Crystal  Symmetry  Theory  Remark  Result  measured
Co-Ni-Pd compound Co5Ni6Pd  Cmmm  DFT-r2SCAN  -  energy above hull 33 meV/atom; cohesive energy 4.63 eV/atom; states at Fermi level 0.72 per eV per atom; unenhanced Sommerfeld coefficient 20.5 mJ/(mol K²); density 9.46 g/cm³  -
palladium platinum gold telluride (PdPtAuTe4)  Imma  r2SCAN+rVV10  -  energy above hull 67 meV/atom; cohesive energy 3.75 eV/atom; states at Fermi level 0.35 per eV per atom; unenhanced Sommerfeld coefficient 5.88 mJ/(mol K²); density 9.13 g/cm³; formation energy with spin-orbit coupling -0.251 eV/atom  -
Ni5GeSi  P4/mmm  DFT-r2SCAN  -  energy above hull 46 meV/atom; cohesive energy 4.87 eV/atom; states at Fermi level 0.19 per eV per atom; unenhanced Sommerfeld coefficient 3.15 mJ/(mol K²); density 8.15 g/cm³  -
NiPbAtO6  P312  r2SCAN+U  -  energy above hull 93 meV/atom; states at Fermi level 0.13 per eV per atom; unenhanced Sommerfeld coefficient 2.79 mJ/(mol K²); density 8.29 g/cm³; formation energy with spin-orbit coupling -0.626 eV/atom  -
barium ruthenium boride (BaRu2B2)  I4/mmm  DFT-r2SCAN  -  energy above hull 0.0 meV/atom; cohesive energy 5.77 eV/atom; states at Fermi level 0.48 per eV per atom; unenhanced Sommerfeld coefficient 5.65 mJ/(mol K²); density 6.63 g/cm³  -
Pd-Cu-Ga compound Pd2CuGa  Fm-3m  DFT-r2SCAN  -  energy above hull 16 meV/atom; cohesive energy 4.21 eV/atom; states at Fermi level 0.40 per eV per atom; unenhanced Sommerfeld coefficient 3.80 mJ/(mol K²); density 10.49 g/cm³  -
Ca-Ni-Zn compound CaNi2Zn3  P6/mmm  DFT-r2SCAN  -  energy above hull 0.0 meV/atom; cohesive energy 2.94 eV/atom; states at Fermi level 0.50 per eV per atom; unenhanced Sommerfeld coefficient 7.14 mJ/(mol K²); density 6.37 g/cm³  -
Pt-Mn-Al compound Pt2MnAl  P4/mmm  DFT-r2SCAN  -  energy above hull 4 meV/atom; cohesive energy 5.48 eV/atom; states at Fermi level 0.20 per eV per atom; unenhanced Sommerfeld coefficient 1.88 mJ/(mol K²); density 13.5 g/cm³; formation energy with spin-orbit coupling -0.905 eV/atom  -
Ba3IrPt  R-3m  r2SCAN+rVV10  -  energy above hull 23 meV/atom; cohesive energy 4.57 eV/atom; states at Fermi level 0.52 per eV per atom; unenhanced Sommerfeld coefficient 6.15 mJ/(mol K²); density 6.51 g/cm³; formation energy with spin-orbit coupling -0.461 eV/atom  -
Ta-Pd-Cu compound TaPd6Cu3  P2_1/m  DFT-r2SCAN  -  energy above hull 41 meV/atom; cohesive energy 4.66 eV/atom; states at Fermi level 0.39 per eV per atom; unenhanced Sommerfeld coefficient 9.1 mJ/(mol K²); density 11.8 g/cm³; formation energy with spin-orbit coupling -0.240 eV/atom  -
BiS  Cm  r2SCAN+rVV10  -  energy above hull 116 meV/atom; cohesive energy 3.07 eV/atom; states at Fermi level 0.05 per eV per atom; unenhanced Sommerfeld coefficient 0.24 mJ/(mol K²); density 7.30 g/cm³; formation energy with spin-orbit coupling -0.187 eV/atom  BiS (phase not stated): density = 7.7 g/cm³
uranium titanium sulfide (U2TiS5)  Pnma  DFT-r2SCAN  -  energy above hull 50 meV/atom; cohesive energy 5.57 eV/atom; states at Fermi level 0.23 per eV per atom; unenhanced Sommerfeld coefficient 4.32 mJ/(mol K²); density 7.18 g/cm³; formation energy with spin-orbit coupling -1.753 eV/atom  -
Zr2NbGa  P4/mmm  DFT-r2SCAN  -  energy above hull 111 meV/atom; cohesive energy 5.45 eV/atom; states at Fermi level 0.79 per eV per atom; unenhanced Sommerfeld coefficient 7.48 mJ/(mol K²); density 7.37 g/cm³  -
FeNi2Pt9  P4/mmm  DFT-r2SCAN  -  energy above hull 20 meV/atom; cohesive energy 5.58 eV/atom; states at Fermi level 1.15 per eV per atom; unenhanced Sommerfeld coefficient 32.6 mJ/(mol K²); density 18.52 g/cm³; formation energy with spin-orbit coupling -0.146 eV/atom  -
titanium tantalum carbide (Ti2Ta2C3)  C2/m  DFT-r2SCAN  -  energy above hull 50 meV/atom; cohesive energy 7.72 eV/atom; states at Fermi level 0.29 per eV per atom; unenhanced Sommerfeld coefficient 4.83 mJ/(mol K²); density 9.82 g/cm³; formation energy with spin-orbit coupling -0.849 eV/atom  -
Hf2Ti3Rh  R-3m  DFT-r2SCAN  -  energy above hull 0.0 meV/atom; cohesive energy 5.72 eV/atom; states at Fermi level 1.31 per eV per atom; unenhanced Sommerfeld coefficient 18.48 mJ/(mol K²); density 9.30 g/cm³; formation energy with spin-orbit coupling -0.356 eV/atom  -
Y-Zr-Ru-Ir compound YZrRuIr  F-43m  DFT-r2SCAN  -  energy above hull 77 meV/atom; cohesive energy 6.52 eV/atom; states at Fermi level 0.32 per eV per atom; unenhanced Sommerfeld coefficient 3.00 mJ/(mol K²); density 10.6 g/cm³; formation energy with spin-orbit coupling -0.708 eV/atom  -
Hf-Zr-Ti-Zn compound HfZrTiZn  P4mm  DFT-r2SCAN  -  energy above hull 55 meV/atom; cohesive energy 4.67 eV/atom; states at Fermi level 0.95 per eV per atom; unenhanced Sommerfeld coefficient 9.00 mJ/(mol K²); density 8.29 g/cm³; formation energy with spin-orbit coupling -0.118 eV/atom  -
Li-Th-Pt compound LiThPt  P4/nmm  DFT-r2SCAN  -  energy above hull 0.0 meV/atom; cohesive energy 5.31 eV/atom; states at Fermi level 0.39 per eV per atom; unenhanced Sommerfeld coefficient 2.76 mJ/(mol K²); density 10.95 g/cm³; formation energy with spin-orbit coupling -0.901 eV/atom  -
W-Fe-Pt compound WFePt4  P4/mmm  DFT-r2SCAN  -  energy above hull 24 meV/atom; cohesive energy 6.20 eV/atom; states at Fermi level 0.58 per eV per atom; unenhanced Sommerfeld coefficient 8.22 mJ/(mol K²); density 19.02 g/cm³; formation energy with spin-orbit coupling -0.281 eV/atom  -
strontium iron arsenide (SrFe4As12)  Im-3  DFT-r2SCAN  -  energy above hull 7 meV/atom; cohesive energy 3.49 eV/atom; states at Fermi level 0.10 per eV per atom; unenhanced Sommerfeld coefficient 3.9 mJ/(mol K²); density 6.92 g/cm³  Sommerfeld coefficient = 58 mJ/(mol K²) (filled skutterudite)
Pu-Sn compound PuSn3  Pm-3m  DFT-r2SCAN  -  energy above hull 0.0 meV/atom; cohesive energy 3.68 eV/atom; states at Fermi level 0.93 per eV per atom; unenhanced Sommerfeld coefficient 8.76 mJ/(mol K²); density 9.77 g/cm³; formation energy with spin-orbit coupling -0.403 eV/atom  density = 9.96 g/cm³ (AuCu3 type, from X-ray cell)
Mg-Ag-Al compound MgAg4Al3  C2/m  DFT-r2SCAN  -  energy above hull 39 meV/atom; cohesive energy 3.06 eV/atom; states at Fermi level 0.18 per eV per atom; unenhanced Sommerfeld coefficient 3.36 mJ/(mol K²); density 6.61 g/cm³  -
Nd4NI3Cl2  C2/m  r2SCAN+rVV10  4f levels left out  energy above hull 15 meV/atom; states at Fermi level 0.08 per eV per atom; unenhanced Sommerfeld coefficient 1.8 mJ/(mol K²); density 5.73 g/cm³; formation energy with spin-orbit coupling -1.805 eV/atom  -